Calculated properties

Hf2Ga on H-terminated diamond(001) by r2SCAN with HSE06 band edges (remark: this method failed its lab check) → electron barrier 4.09 eV, hole barrier 1.21 eV
CuCr4VS8 [Pmma], (010) surface by r2SCAN meta-GGA (remark: may be polar) → surface energy 0.94 J/m²